{"compound": "Ag2BaSiTe4", "space_group": "I222", "method": "r2SCAN+rVV10", "interband ε2 (0.5 eV)": 0.41, "interband ε2 (0.75 eV)": 0.29, "interband ε2 (1 eV)": 0.29, "interband ε2 (1.25 eV)": 0.36, "interband ε2 (1.5 eV)": 0.50, "interband ε2 (2 eV)": 1.7}
{"compound": "In2Hg2ClF", "space_group": "Pmc21", "method": "r2SCAN+rVV10", "interband ε2 (3 eV)": 13, "interband ε2 (5 eV)": 4.5}
{"compound": "ZnIr4La", "space_group": "P-6m2", "method": "DFT (r2SCAN)", "interband ε2 (0.5 eV)": 92, "interband ε2 (0.75 eV)": 65, "interband ε2 (1 eV)": 52, "interband ε2 (1.25 eV)": 51, "interband ε2 (1.5 eV)": 33, "interband ε2 (2 eV)": 23}
{"compound": "Ta2Nb3C4", "space_group": "C2/m", "method": "DFT (r2SCAN)", "interband ε2 (0.5 eV)": 55, "interband ε2 (0.75 eV)": 57, "interband ε2 (1 eV)": 41, "interband ε2 (1.25 eV)": 30, "interband ε2 (1.5 eV)": 26, "interband ε2 (2 eV)": 22}
{"compound": "PbPdMg5", "space_group": "P4/mmm", "method": "DFT (r2SCAN)", "interband ε2 (0.5 eV)": 28, "interband ε2 (0.75 eV)": 33, "interband ε2 (1 eV)": 27, "interband ε2 (1.25 eV)": 21, "interband ε2 (1.5 eV)": 33, "interband ε2 (2 eV)": 36}
{"compound": "Zr2MnCoIr2Al2", "space_group": "P-4m2", "method": "DFT (r2SCAN)", "interband ε2 (3 eV)": 18, "interband ε2 (5 eV)": 13}
{"compound": "Ni16Nb6Si7 G phase", "method": "DFT (r2SCAN)", "interband ε2 (3 eV)": 14, "interband ε2 (5 eV)": 8.7}
{"compound": "GaSr", "space_group": "Cmcm", "method": "DFT (r2SCAN)", "interband ε2 (3 eV)": 7.1, "interband ε2 (5 eV)": 4.4}